{"formula": "Li3Ca2TaO6 (lithium calcium tantalum oxide)", "sg": "C2/m", "xc": "HSE06 hybrid DFT", "computed Eg [eV]": 6.07}
{"formula": "Sr2Cu2CoO2S2", "sg": "I4/mmm", "xc": "HSE06 hybrid DFT", "computed Eg [eV]": 2.63}
{"formula": "Na2AgPdF6", "sg": "P1", "xc": "HSE06 hybrid DFT", "computed Eg [eV]": 1.63}
{"formula": "Sn2C3 (tin carbide)", "sg": "I-4m2", "xc": "optB86b-vdW", "remark": "doubtful: the gap is so narrow that the bands may be crossed or inverted", "computed Eg [eV]": 0.02}
{"formula": "zinc blende GaSb", "sg": "F-43m", "xc": "r2SCAN+rVV10", "computed Eg [eV]": 0.52, "measured": "band gap 0.75 eV (zincblende, 300 K)"}
{"formula": "MnFe4Ir15", "sg": "P4/mmm", "xc": "HSE06 hybrid DFT", "computed Eg [eV]": 0.00}
{"formula": "intermetallic VRh", "sg": "P4/mmm", "case": "+2% strain along the [100] axis, no transverse cell relaxation", "xc": "HISS", "computed Eg [eV]": 0.00}
{"formula": "CsAtCl2", "sg": "R-3m", "xc": "HSE06 hybrid DFT", "computed Eg [eV]": 3.01}